Calculated properties

crystal; space group; theory; result
ordered LuSn1.5Ge0.5; Pmma; r2SCAN meta-GGA; "unit cell volume 285.2 Å³; number of atoms in the cell 12; volume per atom 23.77 Å³"
NaLiZnTe2; P3m1; r2SCAN meta-GGA; "conventional cell volume 131.2 Å³; number of formula units Z 1"
SmMn2Si2; I4/mmm; r2SCAN meta-GGA; unit cell volume (10 atoms) 174.0 Å³
Ti6ZnC4; Cmcm; r2SCAN meta-GGA; unit cell volume (44 atoms) 524.0 Å³